Calculated properties

Task: estimate the DFT-r2SCAN result for Ag4Sb3S8 in R-3m.
Answer: formation energy -0.12 eV per atom

Task: estimate the r²SCAN+rVV10 result for AsTe2 in C2/m, monoclinic.
Answer: absorption of a small sphere in water (400 to 700 nm) 8.9 μm²/μm³ and absorption of a small sphere in water (700 to 1350 nm) 3.7 μm²/μm³

Task: estimate the DFT-r2SCAN result for HfSi2 (hafnium disilicide) in P6_222, hexagonal.
Answer: interband ε2 (3 eV) 21 and interband ε2 (5 eV) 16

Q: What does r²SCAN+U give for K(UO2)2(C2O4)2(OH)·2H2O in P2_1/m, monoclinic?
A: The electrons per atom (filled shells, H 1s) is 0.3, the band centre from the valence band top (filled shells, H 1s) is -6.01 eV, the electrons per atom (filled shells, C 2p) is 1.9, the band centre from the valence band top (filled shells, C 2p) is -6.29 eV, the electrons per atom (filled shells, O 2p) is 4.6 and the band centre from the valence band top (filled shells, O 2p) is -2.85 eV.

Task: estimate the DFT-r2SCAN result for the Fe-Co compound Fe2Co in P4/mmm, tetragonal.
Answer: plasma frequency 6.34 eV, rms Fermi velocity 6.84 ×10⁵ m/s, resistivity times mean free path 11.0 ×10⁻¹⁶ Ω m², lowest plasma frequency 6.33 eV, highest plasma frequency 6.35 eV and resistivity times mean free path along best axis 10.5 ×10⁻¹⁶ Ω m²

Task: estimate the r²SCAN+rVV10 result for the potassium lanthanum protactinium selenide K2LaPaSe4 in P2/m, monoclinic.
Answer: site moments (La) 0.07 μB and site moments (Pa) 1.40 μB

Task: estimate the DFT-r2SCAN result for the dysprosium cobalt boride DyCo4B4 in P4_2/nmc, tetragonal.
Answer: mean Bader charge (Dy) 1.68 e, mean Bader charge (Co) 0.01 e and mean Bader charge (B) -0.43 e

Task: estimate the DFT-r2SCAN result for AgCrS2 (silver chromium disulfide) in P6_3/mmc, hexagonal.
Answer: electrons per atom (filled shells, Ag 4d) 9.8, band centre from the valence band top (filled shells, Ag 4d) -3.77 eV, electrons per atom (filled shells, Cr 3d) 4.7, band centre from the valence band top (filled shells, Cr 3d) -2.16 eV, electrons per atom (filled shells, S 3p) 4.7 and band centre from the valence band top (filled shells, S 3p) -3.11 eV

Task: estimate the DFT-r2SCAN result for the Mg-Au-Al compound Mg2Au6Al in P4_2/mnm, tetragonal.
Answer: resistivity times mean free path along worst axis 18.3 ×10⁻¹⁶ Ω m²

Q: What does r²SCAN+U give for the rubidium nickel iron fluoride RbNiFeF6 in P312, trigonal?
A: The mean Bader basin volume (Rb) is 26.9 Å³, the mean Bader basin volume (Ni) is 9.0 Å³, the mean Bader basin volume (Fe) is 7.3 Å³ and the mean Bader basin volume (F) is 15.6 Å³.

Experimentally, undoped PbSnS2 (Pnma) has an optical gap of 1.05 eV.
Q: What does DFT-HSE06 give for aluminum at the lead position in lead tin sulfide PbSnS2 in P2_1/c, monoclinic (sublattice concentration 1/8)?
A: The calculated widest gap near the Fermi level is 0.650 eV, the calculated gap between filled and empty levels is 0.538 eV, the net spin moment of the cell is 1 μB and the largest spin moment on one atom is 0.217 μB.

Task: estimate the rev-vdW-DF2 result for beta-gallium monosulfide in P6_3/mmc, hexagonal.
Answer: hole mass (harmonic mean over directions) 0.379 m_e